First-principles data

According to PET-MAD, harmonic, at constant volume, on a structure that the potential relaxed and DFT didn't, NaRh2As2 [I4/mmm] (element: Na) has a harmonic heat capacity at 298 K by a learned potential of 118.0 J/(mol K).